Computed values

crystal; symmetry; theory; E_above_hull [meV/atom]; cohesive energy [eV/atom]; electronic density of states at the Fermi level N(EF) [per eV per atom]; band-structure Sommerfeld coefficient γ_band [mJ/(mol K²)]; ρ_calc [g cm⁻³]
RhMg2; Cmcm; DFT-r2SCAN; 31; 3.35; 0.28; 1.98; 5.15